When monoclinic Cd1 Cu2 Se1 Sn1 Te3 [Cm] is calculated with r2SCAN+rVV10, the isochoric heat capacity (50 K) is 90.4 J/(mol K), the isochoric heat capacity (100 K) is 152.8 J/(mol K), the isochoric heat capacity (200 K) is 185.6 J/(mol K), the isochoric heat capacity (298 K) is 192.8 J/(mol K), the isochoric heat capacity (600 K) is 197.6 J/(mol K) and the isochoric heat capacity (1000 K) is 199.2 J/(mol K).

When cubic Al2 Er3 Ni6 [Im3̄m] is calculated with DFT-r2SCAN, the energy above hull is 0.0 meV/atom, the states at Fermi level is 0.51 per eV per atom, the unenhanced Sommerfeld coefficient is 13.2 mJ/(mol K²) and the density is 8.85 g/cm³.

We ran r2SCAN+rVV10 on cubic Be1 Cd3 Te4 [P4̄3m] and found that its isochoric heat capacity (50 K) is 92.0 J/(mol K), its isochoric heat capacity (100 K) is 145.6 J/(mol K), its isochoric heat capacity (200 K) is 178.4 J/(mol K), its isochoric heat capacity (298 K) is 188.8 J/(mol K), its isochoric heat capacity (600 K) is 196.8 J/(mol K) and its isochoric heat capacity (1000 K) is 198.4 J/(mol K).

We ran PBEsol+DMFT on D019 Fe3Ga [P63/mmc] (-1% uniaxial strain along [0001]) and found that its electronic heat capacity coefficient γ is 82.20 mJ/(mol K²).

We ran DFT-r2SCAN on tetragonal Ag1 Pd1 Si2 Sr1 [I4̄m2] and found that its energy above hull is 33 meV/atom, its cohesive energy is 4.13 eV/atom, its states at Fermi level is 0.40 per eV per atom, its unenhanced Sommerfeld coefficient is 4.65 mJ/(mol K²) and its density is 6.19 g/cm³.

We ran r2SCAN+U on Eu2VO4 [C2/m] and found that its energy above hull is 0.0 meV/atom, its states at Fermi level is 1.09 per eV per atom, its unenhanced Sommerfeld coefficient is 18.06 mJ/(mol K²) and its density is 7.70 g/cm³.

We ran r2SCAN+rVV10 on CaLa2InN [P4/mmm] and found that its energy above hull is 0.0 meV/atom, its cohesive energy is 4.65 eV/atom, its states at Fermi level is 0.29 per eV per atom, its unenhanced Sommerfeld coefficient is 3.45 mJ/(mol K²) and its density is 5.75 g/cm³.

We ran DFT-r2SCAN on Na4Al3Ge3O12Br [P-43n] and found that its isochoric heat capacity (50 K) is 83 J/(mol K), its isochoric heat capacity (100 K) is 198 J/(mol K), its isochoric heat capacity (200 K) is 340 J/(mol K), its isochoric heat capacity (298 K) is 419 J/(mol K), its isochoric heat capacity (600 K) is 520 J/(mol K) and its isochoric heat capacity (1000 K) is 552 J/(mol K).

We ran PBEsol+DMFT on beta-Nb₂C [P3̄1m] and found that its electronic heat capacity coefficient γ is 2.655 mJ/(mol K²). Experiment gives Nb2C (orthorhombic) a Sommerfeld coefficient of 0.84 mJ/(mol K²) (low-temperature specific heat).

We ran DFT-r2SCAN on orthorhombic B10 Cr1 La2 [Pbam] and found that its energy above hull is 35 meV/atom, its cohesive energy is 6.19 eV/atom, its states at Fermi level is 0.16 per eV per atom, its unenhanced Sommerfeld coefficient is 5.1 mJ/(mol K²) and its density is 5.16 g/cm³.

When Ca2SnVO6 [P21/c] is calculated with r2SCAN+U, the isochoric heat capacity (50 K) is 20 J/(mol K), the isochoric heat capacity (100 K) is 74 J/(mol K), the isochoric heat capacity (200 K) is 155 J/(mol K), the isochoric heat capacity (298 K) is 195 J/(mol K), the isochoric heat capacity (600 K) is 233 J/(mol K) and the isochoric heat capacity (1000 K) is 243 J/(mol K).

When rhombohedral Au2 In4 Pd1 [R3̄m] is calculated with DFT-r2SCAN, the energy above hull is 38 meV/atom, the cohesive energy is 3.28 eV/atom, the states at Fermi level is 0.38 per eV per atom, the unenhanced Sommerfeld coefficient is 6.37 mJ/(mol K²), the density is 10.2 g/cm³ and the formation energy with spin-orbit coupling is -0.358 eV/atom.

We ran DFT-r2SCAN on Hf4RuRh3 [I4/mmm] and found that its energy above hull is 60 meV/atom, its cohesive energy is 6.87 eV/atom, its states at Fermi level is 0.70 per eV per atom, its unenhanced Sommerfeld coefficient is 13.28 mJ/(mol K²), its density is 13.62 g/cm³ and its formation energy with spin-orbit coupling is -0.873 eV/atom.

When tetragonal C1 Fe1 La1 N1 [P4/nmm] (at a pressure of 15 GPa) is calculated with PBEsol+DMFT, the electronic heat capacity coefficient γ is 4.264 mJ/(mol K²).

When monoclinic As1 La4 N2 Sb2 [C2/m] is calculated with r2SCAN+rVV10, the energy above hull is 60 meV/atom, the cohesive energy is 5.33 eV/atom, the states at Fermi level is 0.34 per eV per atom, the unenhanced Sommerfeld coefficient is 7.20 mJ/(mol K²), the density is 5.53 g/cm³ and the formation energy with spin-orbit coupling is -1.430 eV/atom.

We ran DFT-r2SCAN on cubic Eu1 F3 Fr1 [Pm3̄m] and found that its energy above hull is 3 meV/atom, its states at Fermi level is 0.23 per eV per atom, its unenhanced Sommerfeld coefficient is 2.75 mJ/(mol K²), its density is 6.48 g/cm³ and its formation energy with spin-orbit coupling is -3.552 eV/atom.

When Ag3ZnGa [C2/m] is calculated with DFT-r2SCAN, the energy above hull is 85 meV/atom, the cohesive energy is 2.53 eV/atom, the states at Fermi level is 0.28 per eV per atom, the unenhanced Sommerfeld coefficient is 3.30 mJ/(mol K²) and the density is 8.73 g/cm³.

We ran DFT-r2SCAN on tetragonal Ga1 V1 Zn1 [P4/nmm] and found that its energy above hull is 107 meV/atom, its cohesive energy is 3.11 eV/atom, its states at Fermi level is 0.44 per eV per atom, its unenhanced Sommerfeld coefficient is 3.09 mJ/(mol K²) and its density is 7.03 g/cm³.

We ran r2SCAN+rVV10 on amorphous Si33Al28Mg23B16 oxynitride with 47% N (remark: a learned potential made the glass) and found that its vibrational entropy at 300 K is 1.49 k_B per atom and its zero-point energy is 102 meV/atom.

We ran DFT-r2SCAN on monoclinic As1 S1 Sb2 Sc4 [P2/m] and found that its energy above hull is 44 meV/atom, its cohesive energy is 4.84 eV/atom, its states at Fermi level is 0.29 per eV per atom, its unenhanced Sommerfeld coefficient is 5.52 mJ/(mol K²), its density is 4.97 g/cm³ and its formation energy with spin-orbit coupling is -1.458 eV/atom.

We ran DFT-r2SCAN on tetragonal Ag3 Ba2 In5 [P4̄m2] and found that its energy above hull is 37 meV/atom, its cohesive energy is 2.86 eV/atom, its states at Fermi level is 0.45 per eV per atom, its unenhanced Sommerfeld coefficient is 10.5 mJ/(mol K²) and its density is 6.97 g/cm³.

When monoclinic C1 Mg1 Sc3 [C2/m] is calculated with DFT-r2SCAN, the energy above hull is 60 meV/atom, the cohesive energy is 4.62 eV/atom, the states at Fermi level is 0.62 per eV per atom, the unenhanced Sommerfeld coefficient is 7.35 mJ/(mol K²) and the density is 2.83 g/cm³.

When tetragonal Ba1 Ge2 P2 [P4₂mc] is calculated with DFT-r2SCAN, the isochoric heat capacity (50 K) is 38.0 J/(mol K), the isochoric heat capacity (100 K) is 73.0 J/(mol K), the isochoric heat capacity (200 K) is 104.0 J/(mol K), the isochoric heat capacity (298 K) is 114.5 J/(mol K), the isochoric heat capacity (600 K) is 122.0 J/(mol K) and the isochoric heat capacity (1000 K) is 123.5 J/(mol K).

We ran r2SCAN+rVV10 on tetragonal As4 Cd1 Mg1 Sn2 [I4̄] and found that its vibrational entropy (50 K) is 46.4 J/(mol K), its vibrational entropy (100 K) is 115.2 J/(mol K), its vibrational entropy (200 K) is 222.4 J/(mol K), its vibrational entropy (298 K) is 295.2 J/(mol K), its vibrational entropy (600 K) is 430.4 J/(mol K) and its vibrational entropy (1000 K) is 531.2 J/(mol K).